Calculated properties

HfNb5AlN7 (#107) by GGA-PBEsol => unit-cell volume 290.3 Å³, number of formula units Z 2
HfV2S2Se4 (P3m1) by r²SCAN+rVV10 => unit-cell volume (Z = 1) 190.4 Å³
SnPb2S2Se (#139) by GGA-PBE => unit cell volume 330.3 Å³, number of atoms in the cell 12
NaLuS2 (#166) by HSE06+D3 => volume of the unit cell (hexagonal axes) 246.7 Å³, number of formula units Z 3
AlB2-type YSi2 by r²SCAN+rVV10 => unit cell volume 56.85 Å³, number of formula units Z 1
Fe2Hf3Si4 (#12) by MACE-MPA-0 (machine-learned potential) => unit-cell volume (18 atoms) 268.8 Å³
K2Ni2Ti2O7 (#162) by r²SCAN+U => unit cell volume 164.5 Å³, number of formula units Z 1
NbI4 (#36) by r²SCAN+rVV10 => cell volume V 1444 Å³, number of atoms in the cell 40
ScB5N6 (#155) by PET-MAD-S 1.6+D3(BJ) (machine-learned potential) => cell volume V (hexagonal axes, Z = 3) 347.9 Å³, volume per atom 9.665 Å³
Cs2SrClI3 (#71) by r²SCAN => cell volume (Z = 2) 712.0 Å³, volume per atom 50.86 Å³
orthorhombic KH2PO4 by r²SCAN => unit cell volume 775.0 Å³, number of formula units Z 8
LiSn (#10) by PET-MAD-S 1.6 (machine-learned potential) => unit cell volume 123.7 Å³, number of formula units Z 3